DFT results

LiZn<sub>2</sub>InSe<sub>4</sub> (space group P-42m); the Wannier-Mott model (on r2SCAN's masses and permittivity); calculated binding energy of the exciton that the optical gap counts: 0.04 eV
Tl<sub>3</sub>NbTe<sub>4</sub> (space group I-43m); the Wannier-Mott model (on r2SCAN's masses and permittivity) (remark: by the Wannier-Mott model); calculated binding energy of the exciton that the optical gap counts: 0.04 eV